Simulation summary

At the PET-OMat-S (machine-learned potential) level, NiCoFe2B4 [Amm2, no. 38] (remark: without LO-TO splitting) shows a highest optical phonon frequency at Γ of 733 cm^-1.

According to PET-OMAD-S (machine-learned potential), In2BP3 [I-4m2] (remark: without LO-TO splitting) has a highest optical phonon frequency at Γ of 597 cm^-1.

At the DFT (r2SCAN) level, Ga5PtLa3O14 [P321, no. 150] (remark: has imaginary modes; without LO-TO splitting) shows a highest optical phonon frequency at Γ of 763 cm^-1.

At the EAM (force field) level, TiNi5 [F-43m] (remark: without LO-TO splitting) shows a highest optical phonon frequency at Γ of 442 cm^-1.